First-principles data

Q: What does r2SCAN give for LaYAg2 [Fm-3m]?
A: The phonon-limited resistivity at 300 K along the most conductive direction (r2SCAN) is 29.24 μΩ-cm, the r2SCAN electrical resistivity anisotropy ratio (max/min) is 1, the ρ$_{ph}$(77 K) from Ziman's formula with r2SCAN is 6.62 μΩ-cm, the temperature coefficient of the phonon-limited resistivity at 300 K in r2SCAN is 0.34 % per K, the τ$_{Drude}$ (300 K, r2SCAN) is 7.7 fs and the ħω_p (r²SCAN) is 4.65 eV.

Task: estimate the r2SCAN result for Sr2N [R-3m].
Answer: phonon-limited resistivity at 300 K along the most conductive direction (r2SCAN) 5.82 μΩ-cm, r2SCAN electrical resistivity anisotropy ratio (max/min) 16.37, ρ$_{ph}$(77 K) from Ziman's formula with r2SCAN 1.16 μΩ-cm, temperature coefficient of the phonon-limited resistivity at 300 K in r2SCAN 0.38 % per K, τ$_{Drude}$ (300 K, r2SCAN) 84.7 fs and ħω_p (r²SCAN) 2.61 eV